Computed values

| Formula | Space group | Functional | Result |
|---|---|---|---|
| Nb2Ta5 | I4/mmm, no. 139 | SevenNet-l3i5 (machine-learned potential) | cell volume V (Z = 2) 256.9 Å³; volume per atom 18.35 Å³ |
| δ-TaN | Fm-3m | r2SCAN | cell volume V 85.42 Å³; number of formula units Z 4; volume per atom 10.68 Å³ |
| In4AsSb3 | P-4m2 | PBEsol | cell volume V 263.8 Å³; number of formula units Z 1; volume per atom 32.97 Å³ |
| AlBiO3 | Cm, no. 8 | optB86b-vdW | cell volume V (Z = 2) 119.2 Å³; volume per atom 11.92 Å³ |
| Lu3LiSiS7 | P63, no. 173 | r2SCAN+rVV10 | cell volume V 454.3 Å³; number of formula units Z 2 |
| HfZrS4 | P2/m | PBE+D3(BJ) | cell volume V 129.9 Å³; number of atoms in the cell 6 |
| CuNaCl2 | P3m1, no. 156 | PBE | cell volume V (Z = 1) 97.41 Å³ |
| Al11Cr4 | P-1, no. 2 | r2SCAN | cell volume V 218.2 Å³; number of atoms in the cell 15 |
| PtAg | P4/mmm, no. 123 | PBEsol | cell volume V (Z = 1) 31.42 Å³ |
| Mn3Zr5 | P4/mmm, no. 123 | r2SCAN | cell volume V (8 atoms) 142.8 Å³ |
| Li4SrSe2Br2 | P4/mmm | r2SCAN | cell volume V (Z = 1) 231.4 Å³ |
| VLiO2 | C2/m, no. 12 | r2SCAN | cell volume V (Z = 2) 70.32 Å³ |
| Ga5NAs3Sb | R3m, no. 160 | PET-OMat-S (machine-learned potential) | cell volume V (hexagonal axes) 674.8 Å³; number of formula units Z 3 |
| In2Ga4PBi5 | P3m1, no. 156 | PBEsol | cell volume V (12 atoms) 378.2 Å³ |
| MnTl2O3 | P21/m, no. 11 | r2SCAN+U | cell volume V (12 atoms) 237.7 Å³ |
| scandium monosilicide | Fm-3m, no. 225 | r2SCAN | cell volume V 163.7 Å³; number of formula units Z 4 |
| Ga2CuRh | Cmme, no. 67 | r2SCAN | cell volume V 214.7 Å³; number of formula units Z 4 |
| Hf3N | P6322, no. 182 | HSE06 | cell volume V 139.8 Å³; number of formula units Z 2 |
| NaMn3CrTe5 | Ama2 | r2SCAN | cell volume V (40 atoms) 1002 Å³ |
| Li3SO4F | P-43m, no. 215 | BLYP | cell volume V (9 atoms) 97.50 Å³; volume per atom 10.83 Å³ |
| zirconium dodecaboride | Fm-3m, no. 225 | r2SCAN+rVV10 | cell volume V (Z = 4) 403.0 Å³ |
| MoCuF6 | P-3, no. 147 | PBEsol | cell volume V (Z = 3) 321.5 Å³; volume per atom 13.40 Å³ |
| Mo3Ti2Si3 | I4/m, no. 87 | r2SCAN+rVV10 | cell volume V (32 atoms) 461.1 Å³ |
| ZrSn2S4Se2 | P3m1, no. 156 | HSE06+D3(BJ) | cell volume V 201.5 Å³; number of formula units Z 1 |
| Rh2HgS4 | P2/m, no. 10 | r2SCAN | cell volume V 147.4 Å³; number of formula units Z 1 |
| Cd4MgO5 | I-4m2, no. 119 | PET-OMat-S (machine-learned potential) | cell volume V (20 atoms) 320.0 Å³ |
| KCu2VO4 | I-42m | r2SCAN | cell volume V (Z = 2) 201.7 Å³ |
| Bi2NiCs2 | Cmcm, no. 63 | r2SCAN | cell volume V (20 atoms) 797.4 Å³; volume per atom 39.87 Å³ |
| ZnCdSe2 | I-42d, no. 122 | r2SCAN+rVV10 | cell volume V 403.2 Å³; number of formula units Z 4 |
| Ce2OSBr2 | Pmc21, no. 26 | r2SCAN+rVV10 | cell volume V 312.4 Å³; number of formula units Z 2 |
| VSiC2 | P63mc, no. 186 | SevenNet-l3i5 (machine-learned potential) | cell volume V (8 atoms) 86.67 Å³ |
| InTi2N | R3m, no. 160 | r2SCAN | cell volume V (hexagonal axes) 172.3 Å³; number of atoms in the cell 12 |